Computed values

SnCF8 (space group P21/c) was studied in r2SCAN+rVV10, where its unit cell volume (Z = 8) equals 1018 Å³. Within PBEsol, YScAl2As4 (space group R-3m) is found to have a unit cell volume (hexagonal axes, 48 atoms) of 957.9 Å³ and a volume per atom of 19.96 Å³. rhombohedral VLiN2 (space group R3m) was studied in r²SCAN, where its unit cell volume (hexagonal axes, 12 atoms) equals 106.0 Å³. Ti2AuAg (space group I4/mmm) was studied in PBEsol, where its unit cell volume (Z = 2) equals 130.1 Å³. Co2NbTe6 (space group P63/mmc) was studied in r2SCAN+rVV10, where its unit cell volume equals 432.7 Å³ and its number of formula units Z equals 2. pyrochlore scandium disilicate was studied in r²SCAN, where its unit cell volume (88 atoms) equals 800.8 Å³. KAgF6 (space group R-3) was studied in r²SCAN, where its unit cell volume (hexagonal axes) equals 344.9 Å³ and its number of atoms in the cell equals 24. cubic ZnCuMg2 (space group Fm-3m) was studied in r²SCAN, where its unit cell volume (16 atoms) equals 258.6 Å³ and its volume per atom equals 16.16 Å³.